Computed values

compound; symmetry; theory; result
Rb3La2Ta3O12; R3m; DFT-r2SCAN; formation energy from the elements -3.0 eV per atom
Cu1 Fe2 Na1 S4; Cm, monoclinic; r2SCAN+rVV10; volume 21 Å³/atom